Simulation summary

MgHf2O5 [Cmcm], (100) surface, ending in MgHf2O5 over MgHf2O5, from the bulk band edges
functional: HSE06
surface ionization energy: 7.23 eV

Mg2Cd2Te3Se [No. 5], (101) surface, Mg2Cd2Te3Se-terminated, with Mg2Cd2Te3Se beneath, from the bulk band edges
functional: HSE06
surface ionization energy: 6.13 eV

SrTm2S4 [No. 62], (100) surface, Sr-terminated, with S beneath, from the bulk band edges
functional: HSE06
remark: 4f levels left out
surface ionization energy: 5.19 eV

scheelite-type lanthanum arsenate, (112) surface, O-terminated, with O, O and O beneath, from the bulk band edges
functional: r2SCAN
surface ionization energy: 7.45 eV

copper(I) iodide (CuI) [No. 164], freestanding sheet, 2 layers
functional: v2-sregTM
surface ionization energy: 4.90 eV
expt.: CuI (F-43m): surface ionisation energy = 6 eV (photoemission threshold)

Bi2ZnF12 [No. 2], (011) surface, F-terminated, with F and F beneath, from the bulk band edges
functional: r²SCAN+rVV10
surface ionization energy: 11.13 eV

AuPS2 [No. 6], freestanding sheet, 2 layers
functional: HSE06+D3
remark: doubtful
surface ionization energy: 5.13 eV

Sn3SeS2 [Pnma], (100) surface
functional: r²SCAN+rVV10
surface ionization energy: 4.63 eV

grossite calcium dialuminate, (110) surface, terminated by a half layer of O, with Al and CaO2 beneath, from the bulk band edges
functional: HSE06
surface ionization energy: 7.50 eV

Hf11Zr7N24 [No. 38], (100) surface
functional: r2SCAN
surface ionization energy: 5.16 eV

NiMnF6 [No. 148], (01-12) surface, F-terminated, with 2 F beneath, from the bulk band edges
functional: HSE06
surface ionization energy: 10.19 eV

CaBe4CN2 [No. 166], (10-14) surface
functional: r2SCAN
surface ionization energy: 2.81 eV

Cd3Zn2TeSe4 [No. 44], (010) surface, CdSe-terminated, with Zn beneath, from the bulk band edges
functional: HSE06
surface ionization energy: 5.60 eV

orthorhombic-I zirconia [No. 61], (112) surface, O-terminated, with 2 O beneath, from the bulk band edges
functional: HSE06
surface ionization energy: 7.78 eV

TlPaO3 [No. 221], (100) surface
functional: r2SCAN
surface ionization energy: 5.52 eV

palladium(II) chloride (PdCl2), neutral V_Pd defect in a sheet, 36-atom cell
functional: TASK
ionization energy: 6.79 eV